compound & space group & system & theory & result \\
\hline
CsMo3S3 & P63/m & n-type carriers & HSE06 + SOC & absolute Seebeck coefficient S(T = 300 K) at doping level N = 1e+18 cm⁻³ -1 uV/K; absolute Seebeck coefficient S(T = 300 K) at doping level N = 1e+19 cm⁻³ -3 uV/K \\
AgBi2O4 & P4/ncc & - & r2SCAN & hull distance 20 meV atom⁻¹; atomisation energy per atom 3.64 eV atom⁻¹; crystallographic density Dx 8.29 g cm⁻³; DFT+SOC formation energy -0.840 eV atom⁻¹ \\
double perovskite Ba2ScTaO6 & Fm-3m & - & Boltzmann equation in r2SCAN & off-diagonal share of the lattice thermal conductivity at 300 K from r2SCAN Boltzmann transport 4.89 %; r2SCAN Boltzmann-transport lattice thermal conductivity anisotropy (highest/lowest direction) at 300 K 1.00; smallest principal value of the lattice thermal conductivity tensor at 300 K from the Boltzmann transport equation with r²SCAN 7.55 W/m-K; mean relative spectral width of the phonon modes at 300 K from Boltzmann transport theory at the r²SCAN level 1.78 %; orientationally averaged κ_lat at 300 K from r2SCAN 7.55 W/m-K \\
MgCdZn2S4 & Pmm2 & - & HSE06 & Nv*K* for holes (HSE06) 4.0; minimum effective mass of holes over all directions at the HSE06 level 0.33 m_e; mh* in the heaviest direction (HSE06) 19.55 m_e; minimum same-k energy spacing between the topmost valence band and the next near the valence band maximum in HSE06 0.05 eV; assured hole complexity factor calculated with the HSE06 hybrid functional 3.1; assured valence-band density of states effective mass at the HSE06 level 1.59 m_e \\
Rb3Al2GaBi3H3 & R3 & [1-100] axis strained uniaxially by +1% & r2SCAN & lowest zone-center optical phonon frequency (negative if imaginary) 46.93 cm^-1 \\
Sn3BN3 & P63/m & - & HSE06 & computed energy gap 0.73 eV \\
La2BiNiO6 & P21/c & - & HSE06 & max abs(m) in Ni atomic spheres 1.65 Bohr magnetons; max abs(m) in Bi atomic spheres 0.12 Bohr magnetons \\
Na2BaMnF6 & R3 & - & r2SCAN+U & hull distance 61 meV atom⁻¹; crystallographic density Dx 3.90 g cm⁻³ \\
CdZnTeSe & I212121 & n-type carriers & HSE06 + SOC & absolute Seebeck coefficient S(T = 900 K) at doping level N = 1e+18 cm⁻³ -372 uV/K; absolute Seebeck coefficient S(T = 900 K) at doping level N = 1e+19 cm⁻³ -188 uV/K; absolute Seebeck coefficient S(T = 900 K) at doping level N = 1e+20 cm⁻³ -67 uV/K \\
YCoSn3 & Cmmm & - & r2SCAN & ⟨V_Bader⟩(Y) 17.6 Å³; ⟨V_Bader⟩(Co) 16.7 Å³; ⟨V_Bader⟩(Sn) 27.0 Å³ \\
ScTi2Pd2In3 & Amm2 & - & r2SCAN & TMF 211 K; asymptotic Curie temperature 147 K \\
SrNi2 & C2/m & - & r2SCAN & plasma frequency 2.68 eV; r.m.s. Fermi speed 2.75 ×10⁵ m/s; ρλ 21.0 ×10⁻¹⁶ Ω m²; smallest intraband plasma frequency 1.59 eV; largest principal value of ωp 3.21 eV; electrical resistivity times electron mean free path (ρ·λ) for transport along the best axis 13.9 ×10⁻¹⁶ Ω m² \\